Compound & Space group & Functional & Result \\
\hline
popovite (Cu$_5$O$_2$(AsO$_4$)$_2$) & - & r²SCAN+U & unit cell volume (17 atoms) 203.3 Å³ \\
orthorhombic Hf$_2$Br$_5$Cl & Amm2 & r²SCAN+D3(BJ) & unit cell volume (16 atoms) 480.9 Å³ \\
cubic ScAgGa$_2$ & Fm$\bar{3}$m & DFT-PBEsol & unit cell volume 273.8 Å³; number of atoms in the cell 16 \\
trigonal Ni$_3$CoTe$_8$ & P$\bar{3}$m1 & r²SCAN+rVV10 & unit cell volume (Z = 1) 270.6 Å³; volume per atom 22.55 Å³ \\
tetragonal Cs$_2$KCrBrCl$_5$ & I4mm & DFT-PBEsol & unit cell volume 603.0 Å³; number of atoms in the cell 20 \\
2H-indium(III) arsenide & - & DFT-r2SCAN & unit cell volume 114.0 Å³; number of atoms in the cell 4 \\
monoclinic MgCd$_4$HgS$_6$ & Cm & DFT-r2SCAN & unit cell volume (24 atoms) 602.0 Å³; volume per atom 25.08 Å³ \\
FeCo7 & Fmmm & MACE-MPA-0 (machine-learned potential) & unit cell volume 354.5 Å³; number of formula units Z 4 \\
rhombohedral SrMgNiGa & R3m & DFT-r2SCAN & unit cell volume (hexagonal axes, Z = 3) 279.0 Å³; volume per atom 23.25 Å³ \\
orthorhombic Y$_2$Os & Pnma & DFT-r2SCAN & unit cell volume (12 atoms) 288.5 Å³ \\
monoclinic Zn$_{15}$SnSi$_{16}$As$_{16}$P$_{16}$ & C2 & r²SCANh & unit cell volume (Z = 2) 2601 Å³ \\
Rb2CaCl2I2 & I4/mmm & MACE-MPA-0 (machine-learned potential) & unit cell volume 552.3 Å³; number of atoms in the cell 14 \\
monoclinic Sn$_2$Se$_5$ & C2/m & DFT-PBEsol & unit cell volume 387.5 Å³; number of atoms in the cell 14 \\
AlN & F-43m & r²SCANh & unit cell volume 82.88 Å³; number of formula units Z 4 \\
monoclinic NbTi$_3$Si$_4$ & Pm & HSEsol & unit cell volume (8 atoms) 115.4 Å³; volume per atom 14.43 Å³ \\
rhombohedral Li$_3$SmTe$_3$ & R$\bar{3}$ & r²SCAN+rVV10 & unit cell volume (hexagonal axes, 42 atoms) 1177 Å³ \\
cubic cadmium peroxide & - & DFT-r2SCAN & unit cell volume 151.5 Å³; number of atoms in the cell 12 \\
tetragonal TiAu$_2$ & I4/mmm & DFT-r2SCAN & unit cell volume (6 atoms) 101.9 Å³ \\
Ta2VC3 & Immm & MACE-MPA-0 (machine-learned potential) & unit cell volume (12 atoms) 126.8 Å³; volume per atom 10.56 Å³ \\
orthorhombic Sc$_3$IrZn$_2$ & Cmmm & DFT-r2SCAN & unit cell volume 212.9 Å³; number of formula units Z 2 \\
rhombohedral RbLuIn$_2$I$_6$ & R3 & MACE-MPA-0 (machine-learned potential) & unit cell volume (hexagonal axes, 30 atoms) 1502 Å³; volume per atom 50.08 Å³ \\
Na2(HSO4)2·H2O & P1 & r²SCAN+rVV10 & unit cell volume (17 atoms) 187.0 Å³ \\
monoclinic Ba$_4$Sr$_2$C$_9$ & C2/m & DFT-r2SCAN & unit cell volume (Z = 2) 585.3 Å³; volume per atom 19.51 Å³ \\
cubic PbGe & F$\bar{4}$3m & MS2 & unit cell volume 253.6 Å³; number of atoms in the cell 8; volume per atom 31.70 Å³ \\